Q: What does r2SCAN+rVV10 give for tantalum selenide (Ta2Se3) [C2/m, #12]?
A: The mean Bader basin volume (Ta) is 14.7 Å³ and the mean Bader basin volume (Se) is 27.3 Å³.

Q: What does r2SCAN give for ordered MnAs0.75P0.25 [Pmm2, #25]?
A: The mean Bader basin volume (Mn) is 11.3 Å³, the mean Bader basin volume (As) is 22.4 Å³ and the mean Bader basin volume (P) is 21.4 Å³.

Task: estimate the r2SCAN result for LaPtGa3 intermetallic [I-4m2, #119].
Answer: mean Bader basin volume (La) 22.1 Å³, mean Bader basin volume (Pt) 24.5 Å³ and mean Bader basin volume (Ga) 17.2 Å³

Q: What does r2SCAN give for Ca2Ru2Al intermetallic [Immm, #71]?
A: The mean Bader basin volume (Ca) is 14.4 Å³, the mean Bader basin volume (Ru) is 30.9 Å³ and the mean Bader basin volume (Al) is 13.8 Å³.